film of BaAg₂(011) on Pt₅Se₄(10-2) by r2SCAN+rVV10 → ideal work of separation (W_sep) 1.61 J/m2, minimum interfacial distance 2.71 Å, contact potential across the interface -3.00 eV
SbAsS3 (space group Pnma), (101) surface by r2SCAN+rVV10 → surface energy 0.25 J/m2
NbCo2Ir (space group Fm-3m), on the lattice of NbCo2Al by DFT-PBEsol → total magnetic moment per atom 0.48 μ_B/atom
Cl₆K₂TiTl (space group P-1) by r2SCAN+U+rVV10 → m_e* (13° from [11−1]) 3.0 m_0, m_e* (21° from [1−10]) 8.0 m_0, m_e* at 20° from c 8.9 m_0
B₆RhSc₂ (space group Pbam), V(B)× center, site 4h at 0.02 0.29 0.5, B-rich by DFT (r2SCAN) → unrelaxed defect formation energy 2.21 eV, change in net magnetic moment 0.0 μB
Au₂BaMgZn (space group I-4m2) by DFT (r2SCAN) → mean atomic volume 23.9 A^3/atom
Bi₄Mg₂Sr₃ (space group C2/m) by r2SCAN+rVV10 → ε′(633 nm) 8.0, imaginary dielectric function ε_2(633 nm) 7.3
AlSn₃Sr₄ (space group Pmm2) by DFT (r2SCAN) → stiffness coefficient c44 18.8 GPa, stiffness coefficient c55 24.3 GPa, stiffness coefficient c66 33.4 GPa